Formula, Space group, Functional, Result
MgPt, "P4/mmm, no. 123", r2SCAN meta-GGA, density of states at the Fermi level with spin-orbit coupling 0.21 per eV per atom; cohesive energy per atom with spin-orbit coupling (SOC) 4.30 eV per atom
TbAuSn, "P6₃mc, no. 186", r2SCAN meta-GGA, density of states at the Fermi level with spin-orbit coupling 0.12 per eV per atom
RhZrTe₂, "P2₁/c, no. 14", r2SCAN+rVV10, density of states at the Fermi level with spin-orbit coupling 0.69 per eV per atom
Sr₃LaBi₄Cu₂O₁₂, "P1, no. 1", r2SCAN+U+rVV10, density of states at the Fermi level with spin-orbit coupling 0.10 per eV per atom
Ag₆Au₃Sn, "P2₁/m, no. 11", r2SCAN meta-GGA, density of states at the Fermi level with spin-orbit coupling 0.28 per eV per atom
YAgAu, "Cmcm, no. 63", r2SCAN meta-GGA, density of states at the Fermi level with spin-orbit coupling 0.35 per eV per atom
ThIr₂, "Fd3̄m, no. 227", r2SCAN meta-GGA, density of states at the Fermi level with spin-orbit coupling 1.00 per eV per atom
Ir₂Ga₅, "C2/c, no. 15", r2SCAN meta-GGA, density of states at the Fermi level with spin-orbit coupling 0.16 per eV per atom
Pd₆PtCu₂, "P4₂/mnm, no. 136", r2SCAN meta-GGA, density of states at the Fermi level with spin-orbit coupling 1.06 per eV per atom
BaPtAl₄, "Pmma, no. 51", r2SCAN meta-GGA, density of states at the Fermi level with spin-orbit coupling 0.22 per eV per atom
bismuth tetroxide, "I4/m, no. 87", r2SCAN meta-GGA, density of states at the Fermi level with spin-orbit coupling 0.42 per eV per atom
NiSnAs, "Pmn2₁, no. 31", r2SCAN meta-GGA, density of states at the Fermi level with spin-orbit coupling 0.29 per eV per atom
YbPd₅Al₂, "I4/mmm, no. 139", r2SCAN meta-GGA, density of states at the Fermi level with spin-orbit coupling 0.93 per eV per atom
Y₃Ir₂Ge₃, "Cmcm, no. 63", r2SCAN meta-GGA, density of states at the Fermi level with spin-orbit coupling 0.38 per eV per atom
Ba₂Zn₂Sb₃, "C2/m, no. 12", r2SCAN+rVV10, density of states at the Fermi level with spin-orbit coupling 0.03 per eV per atom
Ba2MgPt4Ge3, P-4m2, r2SCAN meta-GGA, density of states at the Fermi level with spin-orbit coupling 0.55 per eV per atom
Ca2Au3Ga2, C2/m, r2SCAN meta-GGA, density of states at the Fermi level with spin-orbit coupling 0.45 per eV per atom
Sc₂TeSe, "R3m, no. 160", r2SCAN meta-GGA, density of states at the Fermi level with spin-orbit coupling 0.12 per eV per atom
Ta₃B₄, "Immm, no. 71", r2SCAN meta-GGA, density of states at the Fermi level with spin-orbit coupling 0.24 per eV per atom; cohesive energy per atom with spin-orbit coupling (SOC) 7.58 eV per atom
TaPt9Sn2, P4/mmm, r2SCAN meta-GGA, density of states at the Fermi level with spin-orbit coupling 0.32 per eV per atom
NbNi₂Te₃, "P2₁/m, no. 11", r2SCAN+rVV10, density of states at the Fermi level with spin-orbit coupling 0.44 per eV per atom
CuMgSnS₄, "Imma, no. 74", r2SCAN meta-GGA, density of states at the Fermi level with spin-orbit coupling 0.62 per eV per atom
Ti₆Pb₂O, "P3̄m1, no. 164", r2SCAN meta-GGA, density of states at the Fermi level with spin-orbit coupling 0.75 per eV per atom
TaPd₅Al₄, "P4/mmm, no. 123", r2SCAN meta-GGA, density of states at the Fermi level with spin-orbit coupling 0.42 per eV per atom
Li₄NiHgSn₂, "P4̄m2, no. 115", r2SCAN meta-GGA, density of states at the Fermi level with spin-orbit coupling 0.28 per eV per atom
Sc₃Mg₃PdAu₂, "P6̄2m, no. 189", r2SCAN meta-GGA, density of states at the Fermi level with spin-orbit coupling 0.91 per eV per atom
PuRhH₃, "Pm3̄m, no. 221", r2SCAN meta-GGA, density of states at the Fermi level with spin-orbit coupling 0.63 per eV per atom
LiAcPt2Sn2, P-3m1, r2SCAN meta-GGA, density of states at the Fermi level with spin-orbit coupling 0.52 per eV per atom
Ca₂Co₂Sn₂C, "C2/m, no. 12", r2SCAN meta-GGA, density of states at the Fermi level with spin-orbit coupling 0.37 per eV per atom
Ba₅Au₅Zn₂, "C2/m, no. 12", r2SCAN meta-GGA, density of states at the Fermi level with spin-orbit coupling 0.65 per eV per atom
ScIrZn₂, "Pmmn, no. 59", r2SCAN meta-GGA, density of states at the Fermi level with spin-orbit coupling 0.43 per eV per atom; cohesive energy per atom with spin-orbit coupling (SOC) 3.92 eV per atom
Au₅Sb₄, "I4/m, no. 87", r2SCAN+rVV10, density of states at the Fermi level with spin-orbit coupling 0.47 per eV per atom